## SiPN<sub>3</sub> in No. 4, element: P
an NMR calculation (GIPAW in PBEsol, calibrated on measured shifts) results
mean ³¹P NMR shift: -42 ppm